First-principles data

| formula | space group | method | remark | highest zone-center phonon [cm⁻¹] |
|---|---|---|---|---|
| YCdPb | F-43m | DFT (LDA) | without LO-TO splitting | 159 |